First-principles data

formula & space group & case & functional & remark & linear specific heat coefficient γ [mJ/(mol K²)] \\
\hline
L12 TiPt3 & Pm-3m, no. 221 & uniaxial strain ∥ [111]: -1% & PBEsol+DMFT & - & 3.140 \\
FePdNi2B2 & Fmm2, no. 42 & - & PBEsol+DMFT & not the ground state & 22.368 \\
CoAuIn & Imma & - & PBEsol+DMFT & - & 13.425 \\
V2TiSi2C5 & P3m1, no. 156 & +1% (0001) biaxial strain & PBEsol+DMFT & - & 12.65 \\
SrRu2Pb2 & I4/mmm, no. 139 & lattice fixed to that of SrRu2Ge2 & PBEsol+DMFT & - & 6.500 \\
Pd2Co3Pt2Ni & I-4m2, no. 119 & - & PBEsol+DMFT & - & 195.76 \\
Ta2RhAuCo2Cd2 & P-4m2, no. 115 & - & PBEsol+DMFT & - & 33.184 \\
MoCuAl4 & I4/mmm, no. 139 & - & PBEsol+DMFT & - & 2.244 \\
CaNbIr2Al & F222 & - & PBEsol+DMFT & - & 9.820 \\
PrRuGe(1 0 0) & P4/nmm, no. 129 & 4.2 Å thick & PBEsol+DMFT & - & 7.389 \\
CoTi2S4 & C2/m, no. 12 & - & PBEsol+DMFT & - & 18.375 \\
TaCo & Pnma & - & PBEsol+DMFT & - & 3.698 \\